Simulation summary

Sr2RuCuSi2 [P-4m2] / PET-MAD-S 1.6 (machine-learned potential) / volume of the unit cell (6 atoms) 142.1 Å³
chalcopyrite GaCuSe₂ / HSE06 / volume of the unit cell (16 atoms) 354.6 Å³
Sc2Ni2Si [Cmce] / r2SCAN / volume of the unit cell (20 atoms) 307.0 Å³
Hg₃ZnTe₄ [Amm2] / PBEsol / volume of the unit cell (16 atoms) 524.0 Å³ / volume per atom 32.75 Å³
Ti₃HfO₈ [P2] / MACE-MPA-0 (machine-learned potential) / volume of the unit cell 132.3 Å³ / number of formula units Z 1
Cu3AuSn6 [R-3m] / r²SCAN+SOC / volume of the unit cell (hexagonal axes) 643.3 Å³ / number of formula units Z 3
InF3 [R-3c] / PBEsol (remark: doubtful: the pseudopotential, basis or grid may have caused an error) / volume of the unit cell (hexagonal axes) 358.7 Å³ / number of atoms in the cell 24
ScLaSb [P4/nmm] / BEEF-vdW / volume of the unit cell 172.8 Å³ / number of atoms in the cell 6
CdZn2SSe2 [Imm2] / r2SCAN / volume of the unit cell (Z = 2) 281.9 Å³
L12 PdCu3 [Pm-3m] / PBEsol / volume of the unit cell (4 atoms) 48.88 Å³ / volume per atom 12.22 Å³
Au₂S₃ [Fdd2] / PBE / volume of the unit cell 872.3 Å³ / number of formula units Z 8
PbZn₄GeO₈ [F-43m] / PBEsol / volume of the unit cell 633.9 Å³ / number of formula units Z 4
Cs₃As [P6₃cm] / BEEF-vdW / volume of the unit cell 1270 Å³ / number of atoms in the cell 24 / volume per atom 52.91 Å³
FrBaPSe4 [P21/m] / r²SCAN+rVV10 / volume of the unit cell 465.1 Å³ / number of atoms in the cell 14
Hf₄ZnMgN₆I₂ [I4/mmm] / PET-OMat-S (machine-learned potential) / volume of the unit cell (28 atoms) 424.5 Å³ / volume per atom 15.16 Å³
Rb2GeClIBr2 [Immm] / PBEsol+D3(BJ) / volume of the unit cell (14 atoms) 489.1 Å³ / volume per atom 34.93 Å³
Y₂C₃N₆ [C2/m] / PBEsol / volume of the unit cell 274.3 Å³ / number of formula units Z 2
rocksalt HfC [Fm-3m] / r2SCAN / volume of the unit cell 99.50 Å³ / number of formula units Z 4
4H-Si / SevenNet-0 (machine-learned potential) / volume of the unit cell (8 atoms) 163.6 Å³
Cu₇Ni [Fm-3m] / r2SCAN / volume of the unit cell 361.0 Å³ / number of formula units Z 4 / volume per atom 11.28 Å³
Mo₂Ag₆O₉ [R-3m] / r2SCAN / volume of the unit cell (hexagonal axes) 771.1 Å³ / number of atoms in the cell 51
ScBiO₄ [I4₁md] / r2SCAN / volume of the unit cell 311.0 Å³ / number of atoms in the cell 24
BiTe [Fm-3m] / PBEsol / volume of the unit cell (Z = 4) 261.0 Å³
MgAg₂GeS₂Te₂ [Fmm2] / r2SCAN / volume of the unit cell (Z = 4) 857.0 Å³ / volume per atom 26.78 Å³
Zr₄PdCa₂₃O₃₂ [Cmmm] / r²SCAN0 / volume of the unit cell 1710 Å³ / number of formula units Z 2 / volume per atom 14.25 Å³
Cs₃SbF₆ [R3] / r2SCAN / volume of the unit cell (hexagonal axes) 705.4 Å³ / number of formula units Z 3
ZrTiO4 [P21] / rigid-ion Morse (force field) (remark: doubtful) / volume of the unit cell (12 atoms) 128.4 Å³
YRb₂SbTe₄ [P2/m] / PBEsol / volume of the unit cell (8 atoms) 290.0 Å³
Al₄CoRh₃ [P4/mmm] / PBEsol / volume of the unit cell (8 atoms) 101.5 Å³
GdNaRb₂Cl₆ [Fm-3m] / r²SCAN+rVV10 / volume of the unit cell (Z = 4) 1190 Å³ / volume per atom 29.76 Å³
HgCd₂MgTe₄ [Amm2] / PET-OMat-S (machine-learned potential) / volume of the unit cell 576.3 Å³ / number of atoms in the cell 16
SnAg₂La [Fm-3m] / PBE / volume of the unit cell (Z = 4) 382.1 Å³